Calculations on Ti2RuZn (space group P4/mmm) with DFT (r2SCAN) yield an energy above hull (E_hull) of 71 meV atom⁻¹, a cohesive energy Ec of 4.76 eV/atom, a density of states at the Fermi level of 0.34 per eV per atom, a γ_bare of 3.24 mJ/(mol K²) and a crystal density of 7.35 g/cc. With DFT (r2SCAN), we obtain for Sm2Pt3Ge5 (space group Ibam) (remark: 4f levels left out) an energy above hull (E_hull) of 20 meV atom⁻¹, a density of states at the Fermi level of 0.25 per eV per atom, a γ_bare of 5.9 mJ/(mol K²), a crystal density of 10.98 g/cc and a formation enthalpy with spin-orbit coupling of -0.848 eV/atom. Calculations on Ca4MgZn5 (space group P4/mmm) with DFT (r2SCAN) yield an energy above hull (E_hull) of 71 meV atom⁻¹, a cohesive energy Ec of 1.93 eV/atom, a density of states at the Fermi level of 0.57 per eV per atom, a γ_bare of 13.4 mJ/(mol K²) and a crystal density of 3.70 g/cc. With r2SCAN+rVV10, we obtain for PaSbTe (space group P4/nmm) an energy above hull (E_hull) of 0.0 meV atom⁻¹, a cohesive energy Ec of 4.92 eV/atom, a density of states at the Fermi level of 0.41 per eV per atom, a γ_bare of 2.88 mJ/(mol K²), a crystal density of 9.32 g/cc and a formation enthalpy with spin-orbit coupling of -0.864 eV/atom. With DFT (r2SCAN), we obtain for Mn3Co4Ga (space group I4/mmm) an energy above hull (E_hull) of 46 meV atom⁻¹, a cohesive energy Ec of 4.09 eV/atom, a density of states at the Fermi level of 0.62 per eV per atom, a γ_bare of 11.76 mJ/(mol K²) and a crystal density of 8.54 g/cc. Calculations on Ta5NbIr2 (space group P-4m2) with DFT (r2SCAN) yield an energy above hull (E_hull) of 0.0 meV atom⁻¹, a cohesive energy Ec of 8.09 eV/atom, a density of states at the Fermi level of 0.34 per eV per atom, a γ_bare of 6.32 mJ/(mol K²), a crystal density of 16.89 g/cc and a formation enthalpy with spin-orbit coupling of -0.557 eV/atom. Calculations on MgIrAuZn (space group Pmmm) with DFT (r2SCAN) yield an energy above hull (E_hull) of 49 meV atom⁻¹, a cohesive energy Ec of 3.81 eV/atom, a density of states at the Fermi level of 0.24 per eV per atom, a γ_bare of 2.32 mJ/(mol K²), a crystal density of 13.26 g/cc and a formation enthalpy with spin-orbit coupling of -0.379 eV/atom. Calculations on Nb12NiAl3 (space group Pmmm) with DFT (r2SCAN) yield an energy above hull (E_hull) of 41 meV atom⁻¹, a cohesive energy Ec of 5.98 eV/atom, a density of states at the Fermi level of 1.21 per eV per atom, a γ_bare of 45.6 mJ/(mol K²) and a crystal density of 7.60 g/cc.